Simulation summary

Crystal	Space group	System	Theory	Result	lab value
Bi₂S₆O₂₁(101̄) surface	P1̄, No. 2	terminated by O over O (out of S₂O₂), O, O, S₂O (out of S₂O₂) and 2 O	r²SCAN	computed energy gap at the surface 4.35 eV	-
AlN	P42/mnm	(110) surface, 16.8 Å film	r²SCAN	surface electron affinity 2.99 eV	AlN (phase not stated): surface electron affinity = 1.9 eV (clean surface, approximate)
MnCrAl6	P4/mmm	-	PBEsol+DMFT	maximum dynamically screened moment of a d shell in the paramagnetic state 1.662 μB; largest instantaneous d-electron local moment 2.449 μB	-
K₂TlBi₂F₁₀	Pmmm, No. 47	-	HSE06	computed minimum vertical gap between the valence and conduction bands 3.13 eV; computed band gap including spin-orbit coupling 2.61 eV	-
Gd(SO4)(OH)	P21/c	(001) surface, ending in O over H, 2 O and S	r²SCAN	occupied surface-state level above the bulk VBM 0.69 eV; empty surface state depth below EC 0.18 eV; mean in-plane tensile surface stress 1.6 N/m	-
Na₃Cr₂MoO₆	C2/m, No. 12	-	r2SCAN+U	heat of formation -2.17 eV/atom	-
Cu2Se3	Fdd2	-	r²SCAN	N_3d(EF) of Cu in states/(eV·Cu atom) 0.22; N_4p(EF) of Se in states/(eV·Se atom) 0.38	-
NiO₂	P6₃/mmc, No. 194	-	r2SCAN+U+rVV10	mh (∥ ab) 2.2 m0; hole effective mass along c 2.0 m0	-